{"compound": "CrAuO4", "space_group": "No. 2", "method": "Boltzmann equation in r2SCAN+U", "remark": "without scattering by spins", "r2SCAN+U Boltzmann-transport phonon thermal conductivity anisotropy factor (highest/lowest direction) at room temperature": 2.47, "smallest principal value of the lattice thermal conductivity tensor at room temperature from the Boltzmann transport equation with r²SCAN+U [W/m-K]": 6.10, "average lattice thermal conductivity at room temperature from the Boltzmann transport equation with r2SCAN+U [W/m-K]": 11.37, "orientationally averaged lattice contribution to the thermal conductivity for a crystallite size of 50 nm at room temperature (DFT+U, r2SCAN functional) [W/m-K]": 5.2}